DFT results

formula & space group & functional & result \\
\hline
tetragonal ordered ZrIn$_{0.5}$Ga$_{0.5}$ & No. 123 & PET-OMat-S (machine-learned potential) & unit cell volume 82.14 Å³; number of atoms in the cell 4 \\
SrPtS2 & C2/m & DFT (PBE) & volume of the conventional unit cell 196.1 Å³; number of atoms in the cell 8; volume per atom 24.51 Å³ \\
orthorhombic InLaS$_{3}$ & Pnma & DFT (r2SCAN) & cell volume V 444.0 Å³; number of atoms in the cell 20 \\
monoclinic OsFr$_{2}$O$_{2}$F$_{4}$ & C2/m & DFT (r2SCAN) & cell volume V (Z = 2) 359.5 Å³ \\
monoclinic W$_{3}$Se$_{6}$S$_{4}$ & C2 & r²SCAN+rVV10 & volume of the conventional unit cell (Z = 6) 1810 Å³; volume per atom 23.21 Å³ \\
ScMnTiSi2 & C2/m & DFT (r2SCAN) & cell volume (20 atoms) 305.1 Å³ \\
δ-HfN & - & DFT (r2SCAN) & unit cell volume (Z = 4) 92.68 Å³; volume per atom 11.59 Å³ \\
monoclinic GaAl$_{4}$InN$_{6}$ & Pm & TPSS & unit cell volume (Z = 1) 138.3 Å³ \\